DFT results

[PET-OMat-S (machine-learned potential)] GaAl3Sb2As2 in Amm2, orthorhombic: cell volume = 428.7 Å³, number of formula units Z = 2
[r2SCAN] layered perovskite strontium pyroniobate in Cmc21, orthorhombic: cell volume = 610.7 Å³, number of formula units Z = 4, volume per atom = 13.88 Å³